Simulation summary

compound; space group; system; method; (001)[100] ideal shear strength [GPa]; shear strain corresponding to the ideal shear strength [%]
LaAlO3; No. 140; plane: (0 0 1), along: 1 0 0; DFT-r2SCAN; 34.3; 30